Computed values

1. BaBi8O (No. 164): r2SCAN meta-GGA total magnetic moment per atom 0.00 μ_B/atom
2. MnFePt14 (No. 38): r2SCAN meta-GGA total magnetic moment per atom 0.00 μ_B/atom
3. Ta2VC3 (No. 12): r2SCAN meta-GGA total magnetic moment per atom 0.00 μ_B/atom
4. dwornikite (NiSO4·H2O): HSE06+D3 (remark: D3 may have made this false; in its own antiferromagnetic order) total magnetic moment per atom 0.00 μ_B/atom
5. Mn2IrTe6 (No. 162): r2SCAN+rVV10 total magnetic moment per atom 0.00 μ_B/atom
6. Hf6Co8Be15 (No. 225): r2SCAN meta-GGA total magnetic moment per atom 0.15 μ_B/atom
7. Sr4PdZn (No. 15): r2SCAN meta-GGA total magnetic moment per atom 0.07 μ_B/atom
8. AlCr(BO3)2 (No. 148): r2SCAN+U (remark: the magnetic order is undecided) total magnetic moment per atom 0.30 μ_B/atom
9. Hf4AlC3 (P63/mmc): r2SCAN meta-GGA total magnetic moment per atom 0.00 μ_B/atom
10. DyPdAl2 (No. 63): HSE06 hybrid DFT total magnetic moment per atom 1.32 μ_B/atom
11. PrNiB2 (No. 38): r2SCAN meta-GGA (remark: not the ground state) total magnetic moment per atom 0.55 μ_B/atom
12. MnAu6Ag2 (No. 12): r2SCAN meta-GGA total magnetic moment per atom 0.49 μ_B/atom
13. CuCd2InS4 (I-4): r2SCAN meta-GGA total magnetic moment per atom 0.00 μ_B/atom
14. CeMg (P4/mmm): r2SCAN meta-GGA total magnetic moment per atom 0.00 μ_B/atom
15. VPd6In (No. 123), P = 10 GPa: WC total magnetic moment per atom 0.05 μ_B/atom
16. Cs2CeInBr6 (No. 59): r2SCAN+U total magnetic moment per atom 0.10 μ_B/atom